{"formula": "BaMgPSbSr", "sg": "Cmc21", "xc": "r2SCAN and r2SCAN+rVV10", "refractive index for light polarized along the a axis": 2.833, "refractive index for light polarized along the b axis": 2.806, "n_c": 2.853}
{"formula": "Ba3SrMg2Te2O12", "sg": "R3m", "xc": "r2SCAN", "n_o": 1.918, "n_c": 1.917}
{"formula": "Na5Y4Si4O16F", "sg": "I-4", "xc": "r2SCAN", "n_o": 1.715, "n_c": 1.729}
{"formula": "HgMgSe4Zn2", "sg": "I-42m", "xc": "r2SCAN and r2SCAN+rVV10", "n_o": 2.544, "n_c": 2.558}